monoclinic La3Ca3AsP2S3 (Cm, No. 8)
functional: PBEsol
volume of the conventional unit cell (Z = 2): 606.2 Å³

trigonal PbCdS2 (lead cadmium sulfide) (P3m1, No. 156)
functional: rev-vdW-DF2
volume of the conventional unit cell (8 atoms): 203.6 Å³

monoclinic Ba3SrMn2O6 (barium strontium manganese oxide) (C2, No. 5)
functional: MACE-MPA-0 (machine-learned potential)
volume of the conventional unit cell: 424.8 Å³
number of formula units Z: 2

trigonal LaGdUO6 (lanthanum gadolinium uranium oxide) (P-3m1, No. 164)
functional: r2SCAN
volume of the conventional unit cell (Z = 2): 248.2 Å³

L21 ZnNi2Ge
functional: PBEsol
volume of the conventional unit cell: 187.5 Å³
number of atoms in the cell: 16
volume per atom: 11.72 Å³

orthorhombic ZnHgMg2SeTe3 (Amm2, No. 38)
functional: PET-OMat-S (machine-learned potential)
volume of the conventional unit cell (32 atoms): 1021 Å³

cubic Ba-Pt-Sn compound BaPtSn (P213, No. 198)
functional: r2SCAN
volume of the conventional unit cell: 365.2 Å³
number of formula units Z: 4

trigonal Cs2RbNa15As6 (cesium rubidium sodium arsenide) (P31m, No. 157)
functional: PET-OMAD-S+D3(BJ) (machine-learned potential)
volume of the conventional unit cell (24 atoms): 644.6 Å³

cubic K3Sb (Fm-3m)
functional: LDA
volume of the conventional unit cell (16 atoms): 545.4 Å³

NaLiS (P4/nmm)
functional: r2SCAN
volume of the conventional unit cell: 104.5 Å³
number of formula units Z: 2
volume per atom: 17.42 Å³

hcp elemental silver (P63/mmc, No. 194)
functional: vdW-DF-C09
volume of the conventional unit cell (2 atoms): 33.44 Å³

tetragonal Ba3HfNb2O9 (barium hafnium niobium oxide) (P4/mmm, No. 123)
functional: MACE-MPA-0 (machine-learned potential)
volume of the conventional unit cell: 217.8 Å³
number of atoms in the cell: 15